r2SCAN+rVV10 predicts that the gadolinium iodide GdI3 (R-3, no. 148) has an energy above hull (E_hull) of 0.0 meV/atom, a cohesive energy (E_coh) of 3.76 eV/atom, a theoretical density of 5.20 g/cc and a DFT+SOC formation energy of -1.577 eV/atom. In experiments on it, the formation enthalpy is -594 kJ/mol (298 K). In experiments on GdI3 (R-3), the density is 5.2 g/cm³ (single crystal, Ce-doped).
r2SCAN+rVV10 predicts that AcIBr2 (Cmcm, no. 63) has an energy above hull (E_hull) of 5 meV/atom, a cohesive energy (E_coh) of 4.27 eV/atom, a theoretical density of 6.30 g/cc and a DFT+SOC formation energy of -2.192 eV/atom.
r2SCAN+rVV10 predicts that Pb2O(OH)I (C2/m, no. 12) has an energy above hull (E_hull) of 116 meV/atom, a cohesive energy (E_coh) of 3.64 eV/atom, a theoretical density of 6.38 g/cc and a DFT+SOC formation energy of -0.935 eV/atom.
r2SCAN+rVV10 predicts that CsCu2ICl2 (P21/m, no. 11) has an energy above hull (E_hull) of 0.0 meV/atom, a cohesive energy (E_coh) of 3.27 eV/atom, a theoretical density of 4.61 g/cc and a DFT+SOC formation energy of -1.075 eV/atom.
r2SCAN+U gives Na2SrNpBr8 (P2/m) an energy above hull (E_hull) of 36 meV/atom and a theoretical density of 4.00 g/cc.
r2SCAN+rVV10 predicts that the cesium potassium zirconium chloride CsKZrCl6 (P-31c, no. 163) has an energy above hull (E_hull) of 77 meV/atom, a cohesive energy (E_coh) of 4.01 eV/atom and a theoretical density of 2.47 g/cc.
r²SCAN gives GaAl(PO4)2 (C2, no. 5) an energy above hull (E_hull) of 8 meV/atom, a cohesive energy (E_coh) of 5.57 eV/atom and a theoretical density of 2.78 g/cc.
r2SCAN+rVV10 predicts that the barium actinium iodide BaAc2I8 (C2/m, no. 12) has an energy above hull (E_hull) of 62 meV/atom, a cohesive energy (E_coh) of 3.81 eV/atom, a theoretical density of 5.49 g/cc and a DFT+SOC formation energy of -1.831 eV/atom.
r2SCAN+rVV10 predicts that the lithium strontium uranium selenide Li3Sr2USe6 (C2/m, no. 12) has an energy above hull (E_hull) of 20 meV/atom, a cohesive energy (E_coh) of 4.30 eV/atom, a theoretical density of 4.97 g/cc and a DFT+SOC formation energy of -1.724 eV/atom.
r²SCAN gives the sodium scandium neptunium sulfide Na2ScNpS4 (P2/m, no. 10) an energy above hull (E_hull) of 25 meV/atom, a cohesive energy (E_coh) of 4.74 eV/atom, a theoretical density of 4.28 g/cc and a DFT+SOC formation energy of -1.908 eV/atom.
r2SCAN+U predicts that the lithium gallium vanadium oxide Li2GaVO4 (P-1, no. 2) has an energy above hull (E_hull) of 33 meV/atom and a theoretical density of 4.61 g/cc.
r²SCAN predicts that the lithium gold selenide LiAuSe (Fddd, no. 70) has an energy above hull (E_hull) of 14 meV/atom, a cohesive energy (E_coh) of 3.25 eV/atom, a theoretical density of 7.27 g/cc and a DFT+SOC formation energy of -0.729 eV/atom.